Computed values

LDA predicts that Sc2SSe2 (Immm) has a frequency of the lowest Γ-point optical mode (negative values denote imaginary frequencies) of 111.2 cm⁻¹.
r2SCAN gives ordered Ag2ZnIn0.5Ga0.5 (Cmmm) (uniaxial strain ε = +0.75% along [001]) a frequency of the lowest Γ-point optical mode (negative values denote imaginary frequencies) of 22.07 cm⁻¹.
PET-OMat-S (machine-learned potential) gives HfAu2 (P6/mmm) a frequency of the lowest Γ-point optical mode (negative values denote imaginary frequencies) of 44.32 cm⁻¹.
HSE06 gives HfTiAg2 (P4mm) a frequency of the lowest Γ-point optical mode (negative values denote imaginary frequencies) of 120.8 cm⁻¹.
SevenNet-l3i5 (machine-learned potential) gives AgBiOTe (P4/nmm) a frequency of the lowest Γ-point optical mode (negative values denote imaginary frequencies) of 20.32 cm⁻¹.
SG4 gives CsInBiH (P3m1) a frequency of the lowest Γ-point optical mode (negative values denote imaginary frequencies) of 53.07 cm⁻¹.
PET-MAD-S 1.6 (machine-learned potential) gives chalcopyrite AgInSe2 (I-42d) a frequency of the lowest Γ-point optical mode (negative values denote imaginary frequencies) of 13.28 cm⁻¹.
PBEsol predicts that Al2BPAs2 (P3m1) (pressure: 6 GPa) has a frequency of the lowest Γ-point optical mode (negative values denote imaginary frequencies) of 49.80 cm⁻¹, a directionally averaged lattice thermal conductivity κ_L at 300 K of 16.81 W/mK, a 300 K lattice thermal conductivity (LTC) transverse to the c axis of 18.82 W/mK, a lattice thermal conductivity in the c direction at 300 K of 12.77 W/mK and a mean phonon thermal conductivity κ_ph at 300 K, excluding phonon-isotope scattering of 16.85 W/mK.
PET-OMAD-S (machine-learned potential) gives In2B3P3As2 (R3m) a frequency of the lowest Γ-point optical mode (negative values denote imaginary frequencies) of -26.15 cm⁻¹.
HSE06 gives SrYAl2 (Amm2) (remark: doubtful: it relaxed to a cell whose proportions differ from the given one's by over 8%) a frequency of the lowest Γ-point optical mode (negative values denote imaginary frequencies) of 100.2 cm⁻¹.
SevenNet-l3i5 (machine-learned potential) gives Hf2Al (P6_3/mmc) a frequency of the lowest Γ-point optical mode (negative values denote imaginary frequencies) of 50.06 cm⁻¹.
r2SCAN+D3(BJ) gives C20H20F6O4PS12 (P-1) (pressure: 3 GPa) a frequency of the lowest Γ-point optical mode (negative values denote imaginary frequencies) of 42.74 cm⁻¹.
r2SCAN predicts that MnRh2Al3 (P4/mmm) (-0.75% biaxial strain in the (001) plane) has a frequency of the lowest Γ-point optical mode (negative values denote imaginary frequencies) of 119.6 cm⁻¹.
HSE06 gives Sc2Sn (I4/mmm) a frequency of the lowest Γ-point optical mode (negative values denote imaginary frequencies) of 137.0 cm⁻¹.
PBEsol gives Ti3NbN4 (Pmm2) a frequency of the lowest Γ-point optical mode (negative values denote imaginary frequencies) of 204.7 cm⁻¹.
MACE-MPA-0 (machine-learned potential) predicts that AuCd4 (I4/mmm) has a frequency of the lowest Γ-point optical mode (negative values denote imaginary frequencies) of 43.73 cm⁻¹.